DFT results

Calculations on Ba₂AlNbO₆ (space group Fm3̄m) with mBEEF (remark: doubtful: it includes the strain energy of another functional's geometry) yield an E_f of -3.22 eV atom⁻¹.
With r²SCAN+rVV10, we obtain for a random solid solution of (BiₓFe₁₋ₓ)₂S₃ (x = 0.75) (space group P1) (remark: The cell didn't keep the structure that is given, since its atoms moved up to 1.1 Å from their sites, so its values are those of a distorted form) an E_f of -0.39 eV atom⁻¹.
Calculations on Ac3Si2O7Cl3 (space group P21) with r2SCAN meta-GGA yield an E_f of -3.37 eV atom⁻¹.
Calculations on Hf₃ZrN₄ (space group Pmmm) with r²SCAN+rVV10 yield an E_f of -1.99 eV atom⁻¹.
Calculations on zircon-type GdVO₄ with HSE06 hybrid DFT yield an E_f of -3.11 eV atom⁻¹.
With HSE06 hybrid DFT, we obtain for K8SrMgW4ReO20(AsO4) (space group P1) (no spin) an E_f of -2.16 eV atom⁻¹.
With r²SCAN+U+rVV10, we obtain for NH₄V₃O₇ (space group P1̄) an E_f of -1.76 eV atom⁻¹.
With LAK, we obtain for KBaP (space group F-43m) an E_f of -0.86 eV atom⁻¹.